First-principles data

compound, symmetry, theory, remark, result
Fe4B3, C2/c, DFT-PBEsol, -, magnetic moment 6.21 μB per formula unit
monoclinic Cu2O(SO4) (copper oxysulfate), No. 12, LAK, -, total magnetic moment 1.00 μB per formula unit
orthorhombic potassium vanadium bromide (KVBr3), No. 74, r2SCAN+U+rVV10, -, total spin moment per formula unit 0.00 μB
tetragonal tantalum tungsten silicide (TaWSi4), No. 123, r2SCAN+rVV10, -, total spin moment 0.00 μB/formula unit
CsLi2Mg2Sn2, R-3m, DFT-r2SCAN, -, magnetic moment per formula unit 0.8 μB
LiOH·H2O, C2/m, r2SCAN+D4, -, magnetic moment 0.00 μB/formula unit
SrNiF6, R-3m, DFT-r2SCAN, -, net magnetic moment 0.00 μB per formula unit
Al3BN4, Pmn21, DFT-r2SCAN, -, magnetic moment 0.00 μB per formula unit
rhombohedral NiGaSi2O6, No. 146, PBEsol+SOC, another spin order may be lower, net magnetic moment 1.09 μB per formula unit
monoclinic MnSiO3 (manganese metasilicate), No. 14, r2SCAN+U, -, magnetic moment 0.00 μB per formula unit
orthorhombic scandium cobalt germanide (ScCoGe2), No. 71, DFT-r2SCAN, -, net moment per formula unit 0.00 μB
tetragonal AgBe8Sn3Si4As16, No. 82, DFT-r2SCAN, -, magnetic moment 0.00 μB per formula unit
hexagonal intermetallic LiPt, No. 187, DFT-r2SCAN, -, magnetic moment 0.00 μB/formula unit
ScSCl, Pmmn, DFT-r2SCAN, -, total magnetic moment 0.00 μB/formula unit
cubic intermetallic ErHg2Cd, No. 225, DFT (LDA), 4f moments left out, magnetic moment per formula unit 0.00 μB
monoclinic CrAsSe3, No. 12, r2SCAN+rVV10, -, total spin moment 3.0 μB/formula unit